r2SCAN gives HfZn$_{11}$Al (No. 12) a G-modulus of 62.7 GPa, a Young's modulus of elasticity of 157 GPa, a transverse contraction ratio of 0.25, a D$_{calc}$ of 8.07 g/cm^3, a bulk modulus (K) of 106 GPa and a universal anisotropy index A^U of 0.21.